Computed values

According to r2SCAN with HSE06 band edges, Sn on Ga's site in RuGa2 [Fddd] has a (0/+) CTL above the VBM of 0.58 eV and a (0/+) CTL below the CBM of 0.01 eV.